Computed values

| Compound | Space group | Case | Functional | Remark | Result |
|---|---|---|---|---|---|
| monolayer MoSi2N4 on ZrC(100) | - | - | r2SCAN+rVV10 with HSE06 band edges | this method failed a lab check: a barrier's change between two contacts, against spectra | electron barrier 0.154 eV; hole barrier 2.223 eV |
| 4H-SiC–a-Si0.8Ge0.2O1.71N0.19 interface | - | - | r2SCAN with hybrid band edges | a learned potential made the glass | hole barrier 2.531 eV |
| Li2BeSiTe4 | I-4 | - | r2SCAN+rVV10 | - | distance to the next valence band 0.20 eV |
| Fm-3m Al(110) on P213 ZrOS(110) | - | - | r2SCAN+rVV10 | - | shortest distance across 1.88 Å; interface dipole -0.0490 eV |
| triclinic CaSc2Zr3N6 | P-1 | - | r2SCAN+D3(BJ)-ATM | - | density of states within about 0.4 eV of the Fermi level 0.199 states/eV per atom |
| triclinic Na3TiP3O9N | P1 | - | r2SCAN+U | - | mean Bader basin volume (Na) 9.4 Å³; mean Bader basin volume (Ti) 8.0 Å³; mean Bader basin volume (P) 3.0 Å³; mean Bader basin volume (O) 17.2 Å³; mean Bader basin volume (N) 15.0 Å³ |
| orthorhombic Cs2BeCrS4 | Fddd | calculated at 300 K | r2SCAN+rVV10 | - | frequency below which heat is carried (50%) 39 cm-1; frequency below which heat is carried (90%) 222 cm-1 |
| Ni2GaSi | P4/mmm | - | MACE-MPA-0 (machine-learned potential) | without LO-TO splitting | highest zone-center phonon frequency 330 cm-1 |